r²SCAN run on tetragonal Ba₂Ge₄Mg₃Zn (P-4m2) finished: spectral reflectance R(λ) at 450 nm = 52 %, spectral reflectance R(λ) at 550 nm = 42 %, spectral reflectance R(λ) at 633 nm = 40 %, spectral reflectance R(λ) at 650 nm = 39 %
r²SCAN run on cubic Ba₂Ge (Fm-3m) finished: E_f = -0.60 eV per atom
r²SCAN+U run on monoclinic Ce₂K₃O₆Y (C2/m) finished: per-atom electron population of the occupied Y(4d) states = 1.2, mean energy of the filled yttrium 4d states measured from the valence band edge = -4.37 eV, per-atom electron population of the occupied O(2p) states = 5.0, mean energy of the filled oxygen 2p states measured from the valence band edge = -3.94 eV
r²SCAN run on tetragonal Ga₆PtSr (P4/mmm) finished: V/N = 19.4 A^3/atom
r²SCAN run on hexagonal SiSnSr₂Zn₂ (P-6m2) finished: real part of the dielectric constant at a wavelength of 633 nm = 8.0, ε2 at 633 nm = 19
r²SCAN run on tetragonal InMg₁₂Sn₃ (P4/mmm) finished: shear modulus = 26.7 GPa, modulus of elasticity = 67.4 GPa, ν = 0.26, density ρ = 3.58 g cm⁻³, modulus of hydrostatic compression = 47.4 GPa, A^U = 0.06
HSE06 run on trigonal F₆FeRh (P-31c) finished: computed smallest direct gap = 3.25 eV
HSE03 run on hexagonal Li₅Pd (P-62m), in the Mg₅Pd lattice finished: computed E_gap = 0.00 eV
r²SCAN run on orthorhombic MoRu₂V₃ (Cmmm) finished: spectral reflectance R(λ) at 450 nm = 63 %, spectral reflectance R(λ) at 550 nm = 62 %, spectral reflectance R(λ) at 633 nm = 61 %, spectral reflectance R(λ) at 650 nm = 61 %
r²SCAN+rVV10 and r²SCAN run on Ba2MgAs2 (Cmc21) finished: peak center of the strongest Raman line = 81 cm⁻¹, area percentage of the strongest Raman peak = 31, scattering efficiency of the strongest Raman-active phonon = 1200 ×10⁻⁹ per cm per sr, total Raman efficiency S_tot = 3800 ×10⁻⁹ per cm per sr, orientationally averaged clamped-ion permittivity = 8.02
r²SCAN run on MgTaN2 (P4/mmm) finished: incompressibility = 277 GPa
r²SCAN run on cubic Co₁₆Si₇Ti₆ (Fm-3m) finished: Ti 3d projected DOS at the Fermi level (states/eV per Ti atom) = 0.64, Co 3d projected DOS at the Fermi level (states/eV per Co atom) = 0.50, Si 3p projected DOS at the Fermi level (states/eV per Si atom) = 0.19
r²SCAN+rVV10 with HSE06 band edges run on monoclinic BiI₅Sr₄ (C2/m), Biᵢ, growth conditions giving the lowest defect formation energy (remark: further charges may be stable) finished: formation energy at the VBM for charge state -3 = 6.35 eV
r²SCAN+rVV10 run on triclinic C₂₄H₃₀S₂Se₄ (P-1) finished: per-atom electron population of the occupied S(3p) states = 3.9, mean energy of the filled sulfur 3p states measured from the valence band edge = -4.98 eV
r²SCAN+rVV10 run on monoclinic Bi₄Ca₃Sc₂ (C2/m) finished: L* value = 71, a* = 1, CIE 1976 b* coordinate = 3, chroma in the CIE L*a*b* colour space = 3
r²SCAN run on orthorhombic Rh₂VZn (Pmmm) finished: computed E_gap = 0.00 eV
r²SCAN run on monoclinic F₇SnY (P2₁/c) finished: peak center of the strongest Raman line = 634 cm⁻¹, area percentage of the strongest Raman peak = 41, scattering efficiency of the strongest Raman-active phonon = 32 ×10⁻⁹ per cm per sr, total Raman efficiency S_tot = 78 ×10⁻⁹ per cm per sr, orientationally averaged clamped-ion permittivity = 2.19
r²SCAN+SOC run on 6R-CaSi2 (R-3m) (remark: The undoped crystal's own electrons and holes change the coefficient by 10 μV/K or more up to 10²¹ per cm³ at 300 K, up to 10²¹ at 600 K and up to 10²¹ at 900 K, and the second set's often at heavier doping and lower temperature too. Those values, of which some even have their sign reversed, hang on the overlap, and on giving electrons and holes the same relaxation time. r2SCAN can close a real gap. HSE06 gives these bands no gap) finished: intrinsic electrical conductivity in the a direction divided by the relaxation time at 300 K = 160 ×10¹⁸ per Ω m s, intrinsic electrical conductivity in the a direction divided by the relaxation time at 600 K = 160 ×10¹⁸ per Ω m s, intrinsic electrical conductivity in the a direction divided by the relaxation time at 900 K = 160 ×10¹⁸ per Ω m s, intrinsic electrical conductivity in the c direction divided by the relaxation time at 300 K = 100 ×10¹⁸ per Ω m s, intrinsic electrical conductivity in the c direction divided by the relaxation time at 600 K = 100 ×10¹⁸ per Ω m s, intrinsic electrical conductivity in the c direction divided by the relaxation time at 900 K = 100 ×10¹⁸ per Ω m s
r²SCAN run on orthorhombic Ga₂Ir₂PdZnZr₃ (Amm2) finished: absorption cross section per unit volume of a small sphere in water from 400 to 700 nm = 12 μm²/μm³, absorption cross section per unit volume of a small sphere in water from 700 to 1350 nm = 5.4 μm²/μm³
r²SCAN run on CsRb2HgF5 (I4/mcm) finished: main component Vzz of the EFG tensor at Cs = -7.33 ×10²¹ V/m², (Vxx − Vyy)/Vzz at the Cs site = 0.00, Cs NQCC (absolute value) = 0.608 MHz, maximum cesium nuclear quadrupole resonance (NQR) frequency = 0.130 MHz, main component Vzz of the EFG tensor at Rb = -5.52 ×10²¹ V/m², (Vxx − Vyy)/Vzz at the Rb site = 0.11
r²SCAN+rVV10 run on tetragonal BaOSb₂Sr₃ (I4mm), temperature: 300 K finished: phonon thermal conductivity (κph) = 2.7 W/(m·K), lattice thermal conductivity κl in the absence of isotopic disorder = 2.7 W/(m·K), κL at 100 nm grain size = 1.9 W/(m·K), lattice thermal diffusivity = 2.1 mm²/s, isochoric heat capacity Cv = 1.26 MJ/(m³ K), heat-capacity-weighted anharmonic phonon linewidth as a percentage of frequency = 2.3
HSE06+SOC run on monoclinic Al₂Mg₃N₄ (C2/c), holes finished: Seebeck coefficient α for a doping density of 1e+18/cm³ at 600 K = 736 μV K⁻¹, Seebeck coefficient α for a doping density of 1e+19/cm³ at 600 K = 538 μV K⁻¹, Seebeck coefficient α for a doping density of 1e+20/cm³ at 600 K = 341 μV K⁻¹, Seebeck coefficient α for a doping density of 1e+21/cm³ at 600 K = 153 μV K⁻¹
r²SCAN+U run on orthorhombic Br₇Ce₂K (Cmmm) finished: magnetic moment = 0.00 μB per atom
r²SCAN run on K2Ti2Sn2O7 (P-3m1) finished: Ti NQCC (absolute value) = 20.9 MHz, maximum titanium nuclear quadrupole resonance (NQR) frequency = 4.49 MHz, main component Vzz of the EFG tensor at Sn = -25.9 ×10²¹ V/m², (Vxx − Vyy)/Vzz at the Sn site = 0.00